Simulation summary

| Formula | Symmetry | System | Theory | Mean atomic volume [Å³ per atom] |
|---|---|---|---|---|
| monoclinic AlCdMg2LiS5 | C2, no. 5 | - | r2SCAN+rVV10 | 22 |
| trigonal ZnHg5S2Te4 | P3m1, no. 156 | - | AM05 | 30 |
| orthorhombic Ba2TeSe5 | Pmmn, no. 59 | - | DFT (r2SCAN) | 30 |
| monoclinic potassium calcium uranium sulfide (K3Ca2US6) | C2/m, no. 12 | - | r2SCAN+rVV10 | 26 |
| orthorhombic Mn2Co3Ga intermetallic | Cmmm, no. 65 | - | PET-OMat-S (machine-learned potential) | 12 |
| MgCd2S2Te | P3m1 | - | DFT-PBEsol | 27 |
| Rh8Co | I4/mmm | - | PET-OMat-S (machine-learned potential) | 14 |
| CsBa2NpI8 | P2/m | - | r2SCAN+U | 54 |
| cubic tantalum cobalt boride (Ta2Co6B) | Fm-3m, no. 225 | - | MACE-MPA-0 (machine-learned potential) | 11 |
| monoclinic hafnium sulfide (HfS3) | P2_1/m, no. 11 | -3% [100] uniaxial strain | rev-vdW-DF2 | 20 |
| HfZr3O | R-3 | - | DFT (r2SCAN) | 19 |
| hexagonal FeIr3 intermetallic | P6_3/mmc, no. 194 | - | DFT (r2SCAN) | 14 |
| orthorhombic LiNH7B | Pnma, no. 62 | - | r2SCAN+rVV10 | 9 |
| tetragonal La2NiCu3Sn4 intermetallic | P-4m2, no. 115 | - | DFT (r2SCAN) | 21 |
| monoclinic La4GeAs2Te | P2/m, no. 10 | - | r2SCAN+rVV10 | 31 |
| rhombohedral indium gallium arsenide (In4GaAs5) | R3m, no. 160 | - | HSEsol | 27 |
| monoclinic Cu3Al5 intermetallic | C2/m, no. 12 | P = 16 GPa | SevenNet-0 (machine-learned potential) | 13 |
| Ca7Sn3N2 | Cmmm | - | DFT (r2SCAN) | 24 |
| tetragonal CSi7 | P-4m2, no. 115 | - | DFT (r2SCAN) | 17 |
| KCuAl2Te4 | I-4 | - | r2SCAN+rVV10 | 31 |
| orthorhombic MoAg2 intermetallic | Cmcm, no. 63 | - | DFT-PBEsol | 16 |
| tetragonal strontium nickel tantalum oxide (Sr2NiTaO6) | I4/m, no. 87 | - | r2SCAN+U | 12 |
| orthorhombic Ru2LaGeN | Cmcm, no. 63 | - | DFT (r2SCAN) | 16 |
| tetragonal Pd2PtCu9 intermetallic | P4/mmm, no. 123 | - | DFT (r2SCAN) | 12 |